Computed values

compound, space group, case, functional, result
MgSc2HfO, P4/mmm, -, r²SCAN, calculated band gap 0.0 eV
Cd5TeS4, I-4m2, p-type carriers, HSE06 + spin-orbit coupling, Seebeck coefficient at 300 K (doping 1e+18 per cm³) 482 μV/K; Seebeck coefficient at 300 K (doping 1e+19 per cm³) 290 μV/K; Seebeck coefficient at 300 K (doping 1e+20 per cm³) 160 μV/K; Seebeck coefficient at 300 K (doping 1e+21 per cm³) 65 μV/K
IrAuB, Fddd, -, r²SCAN, unscreened plasma energy of free electrons 3.43 eV; least unscreened plasma energy over polarisations 2.83 eV; lowest plasmon 17.60 eV; sunlight absorbed by an opaque piece 46 %; daylight through a 10 nm film 23 %; width of hyperbolic range 0.00 eV
YSc3O6, P2_1/m, "Co_Sc defect, 2e Wyckoff site, (x, y, z) = (0.17, 0.25, 0.59)", r2SCAN with HSE06 band edges, unpaired electrons (charge +2) 2; unpaired electrons (charge +1) 1; unpaired electrons (charge 0) 0.00; unpaired electrons (charge -1) 3; unpaired electrons (charge -2) 2
Cu2Pd3O5, Cccm, temperature: 300, r2SCAN+U, share of the heat-carrying phonons' scattering that is by four-phonon collisions at 300 K by the Boltzmann equation in r2SCAN+U 9.8 %; free path beyond which half of the heat is carried at 300 K by the Boltzmann equation in r2SCAN+U 188.7 nm; rise in the lattice thermal conductivity in r2SCAN+U at 300 K with one isotope of each element 6.5 %
orthorhombic BiFeO3, -, -, r2SCAN+U, "sizes of spin moments (with spin-orbit coupling, Fe) 3.95 μB"
NaCHN4·H2O, Pmma, -, HSE, calculated layer band gap 5.92 eV
Ge (001)–Y3Ge5 interface, -, -, r²SCAN, interface energy 0.635 J/m²